crystal, space group, case, method, remark, transition level above valence band (+1/-1) [eV], transition level below conduction band (+1/-1) [eV]
tetragonal ordered Hg0.5Zn0.5Se, "I-42d, No. 122", Li_Zn center, DD-RSH-CAM, further charges may be stable, 0.24, 1.12